r²SCAN+rVV10 predicts that C₇H₆AgF₃N₂O₂ [P1̄] has a B/G ratio of 2.73, a longitudinal sound velocity vL of 3.53 km/s, a transverse sound velocity of 1.75 km/s, an average sound velocity of 1.96 km/s, a Debye temperature of 270 K and a κ_min of 0.83 W/m·K. DFT-HSE06 predicts that InAlN2 [Pmc21] has a calculated E_gap of 2.56 eV. In the lab, Al0.5In0.5N (alloy, wurtzite, P63mc) shows an optical gap of 2.56 eV (film, sputtered on sapphire, degenerate n-type 10^20-10^21 cm-3, Burstein-Moss shifted). r²SCAN+U gives NbMnZn₂O₆ [P1] an energy above the convex hull of 65 meV per atom and a mass per unit volume of 5.79 g cm⁻³. DFT-HSE06 predicts that Sn on Si's site in amorphous Si2N2O (remark: this method failed its lab check in oxides; a learned potential made the glass) has a standard deviation of the thermodynamic transition level ε(0/-1) with respect to the VBM, over sites of 0.35 eV, a standard deviation of the thermodynamic transition level ε(-1/-2) with respect to the VBM, over sites of 0.47 eV and a standard deviation of the thermodynamic transition level ε(0/-2) with respect to the VBM, over sites of 0.35 eV. DFT-HSE06 predicts that ScAuTe₂ [P2₁/c] has a calculated E_gap of 1.13 eV. DFT-r2SCAN predicts that CoNd₂O₄(103) [I4/mmm] has a surface energy γ of 0.96 J/m^2. DFT-r2SCAN predicts that melt-quenched amorphous W₅₄P₂₂Ti₁₈Ta₆ (remark: a learned potential made the glass) has a mass density ρm of 13.339 g cm⁻³, an average coordination number Z of 12.007, an average distance between bonded atoms of 2.817 Å and a formation energy per atom (E_form) of -0.135 eV atom⁻¹. DFT-r2SCAN predicts that AlAs [P4₂/mnm] has a ΔEf of -0.55 eV atom⁻¹. Measurements on AlAs (F-43m) find a formation enthalpy of -27.8 kcal/mol, or -0.603 eV/atom (298 K). r²SCAN+U+rVV10 predicts that NH₄V₃O₇ [P1̄] has a nearest-neighbour N–H distance of 1.02 Å and a nearest-neighbour V–O distance of 1.61 Å. DFT-r2SCAN predicts that Ir₂Mg₃Ca₄ [C2/m] has a width of the energy range where the principal components of Re ε differ in sign of 0.00 eV and a mean imaginary dielectric constant ε₂ due to interband transitions at wavelengths of 800 to 2500 nm of 32. DFT-r2SCAN gives Y2NiPd3Al4 [P-4m2] an EFG Vzz (Y) of 2.97 ×10²¹ V/m², an asymmetry parameter of the electric field gradient at Y of 0.10, an EFG Vzz (Ni) of -0.12 ×10²¹ V/m², an asymmetry parameter of the electric field gradient at Ni of 0.00, an absolute value of eQV_zz/h at the nickel nucleus of 0.452 MHz and a highest-frequency Ni NQR line of 0.226 MHz. a model fitted to full electron-phonon transport (PBEsol, on bands fitted to HSE06's, with spin-orbit coupling) gives K2Ge2O3 [R-3m] (carriers: both) an n-type PF_max (averaged over directions, model fitted to full electron-phonon matrix elements) of 3.9 μW/(cm K²). DFT-r2SCAN gives Pa₉O₂N₁₄ [P3̄] a ratio of absorption cross-section to particle volume for a small sphere suspended in water at wavelengths of 400 to 700 nm of 3.6 μm²/μm³ and a ratio of absorption cross-section to particle volume for a small sphere suspended in water at wavelengths of 700 to 1350 nm of 0.88 μm²/μm³. r²SCAN+D3(BJ) predicts that PdRb₂Se₂ [Immm] has a one-third of the trace of the high-frequency dielectric tensor of 5.668 and a mean long-wavelength refractive index of 2.381. DFT-r2SCAN gives NiCoV₆ [Pm3̄] a ΔEf of -0.17 eV atom⁻¹. DFT-r2SCAN predicts that Na2Cu2PaSe4 [C2/m] has an electron density-of-states effective mass of 3.7 m_e, an effective density of states at the conduction band edge at room temperature of 1.8e+20 per cm³, a CB1–CB2 separation within the CBM spin channel of 0.18 eV, a hole effective mass of 50 m_e, a valence-band density-of-states effective mass of 18 m_e and an effective density of states for holes at room temperature of 1.9e+21 per cm³. DFT-r2SCAN predicts that Ca3RhO6 [R-3] has an elastic shear modulus of 45.6 GPa, an elastic modulus of 121 GPa, a transverse contraction ratio of 0.32, a mass per unit volume of 3.87 g cm⁻³, a hydrostatic bulk modulus of 112 GPa and a universal anisotropy index A^U of 0.27. DFT-r2SCAN gives Rh₄Mg₄Y₃ [Immm] a reflectance at 450 nm of 56 %, a reflectance at 550 nm of 63 %, a reflectance at 633 nm of 65 % and a reflectance at 650 nm of 64 %. DFT-r2SCAN gives Am6ZrO12 [R-3] an Am 6d orbital occupancy per atom of 1.2, a normalized first moment of the occupied Am 6d projected density of states about EF of -4.51 eV, an Am 5f orbital occupancy per atom of 6.1, a normalized first moment of the occupied Am 5f projected density of states about EF of -1.14 eV, a Zr 4d orbital occupancy per atom of 1.7 and a normalized first moment of the occupied Zr 4d projected density of states about EF of -4.73 eV. r²SCAN+rVV10 gives rhombohedral Ga₂O₃ (0001) with a hexagonal TaB₂ (101̄1) overlayer a shortest interatomic distance across the interface of 2.08 Å and an interface dipole barrier of -0.25 eV. r²SCAN+U gives NbNpTlO₆ [P3̄1c] an EFG Vzz (O) of -2.01 ×10²¹ V/m², an asymmetry parameter of the electric field gradient at O of 0.95, an absolute value of eQV_zz/h at the oxygen nucleus of 1.25 MHz and a highest-frequency O NQR line of 0.332 MHz. DFT-HSE06 gives MnHBr₄ [P1̄] a calculated E_gap of 1.38 eV. r²SCAN+rVV10 gives Mn₂BiSrO₆ [I4mm] a volume of 11.5 Å³ per atom. r²SCAN+U predicts that MnKRbF₆ [F4̄3m] has a me* of 4.10 m_e. DFT-r2SCAN gives CaLa2Zn4Si4 [Immm] an average atomic basin volume of calcium from Bader analysis of 14.2 Å^3, an average atomic basin volume of lanthanum from Bader analysis of 22.6 Å^3, an average atomic basin volume of zinc from Bader analysis of 17.4 Å^3 and an average atomic basin volume of silicon from Bader analysis of 23.3 Å^3. PBEsol+DMFT at 600 K, paramagnetic gives Ir₃RuO₈ [Immm] an effective mass enhancement from dynamical mean-field theory of 1.12, a Sommerfeld parameter γ per f.u. in dynamical mean-field theory (DMFT) of 17.9 mJ/(mol K²), an instantaneous on-site magnetic moment m_inst (DMFT) of 1.426 Bohr magnetons, a long-time μ_loc (DMFT) of 0.29 Bohr magnetons and a charge gap of the paramagnetic DMFT solution of 0.0 eV. r²SCAN shifted to the HSE06 gap predicts that FrSbF₆ [R3̄] has an energy at which direct absorption first reaches 1 per micrometre of 8.02 eV, a calculated optical absorption onset relative to Eg of 0.41 eV, an energy at which direct absorption first reaches 10 per micrometre of 8.37 eV, a direct-transition absorption coefficient α(589 nm) of 0.00 per μm and a photovoltaic efficiency limit of a 0.5 μm film from direct optical transitions of 0.0 %. r²SCAN+rVV10 predicts that Be₂ZnS₃ [C2] has a ΔEf of -1.13 eV atom⁻¹. DFT-r2SCAN predicts that SnCu₂SiO₆ [Pmm2] (+1.5% shear deformation between [100] and [010]) (remark: not the ground state; doubtful: it relaxed to a cell whose proportions differ from the given one's by over 8%) has a wavenumber of the lowest-lying optical phonon at the Brillouin zone centre (negative if imaginary) of 29.83 1/cm. DFT-PBEsol predicts that TiW₄C₅ [P6̄m2] (remark: doubtful: two programs disagree under PBEsol) has a magnetic moment per atom of 0.05 Bohr magnetons per atom. DFT-r2SCAN predicts that PtSrBaO₃ [C2/m] has an energy above the convex hull of 6 meV per atom, a cohesive energy of 5.23 eV atom⁻¹, a mass per unit volume of 7.88 g cm⁻³ and a formation energy per atom including spin-orbit coupling of -2.225 eV atom⁻¹. DFT-HSE06 predicts that Cu₄SrGe₃ [P4/mmm] (constrained to the SrAg₄Ge₃ lattice) has a density of states N(E) averaged over approximately EF ± 0.2 eV of 0.355 states/eV per atom.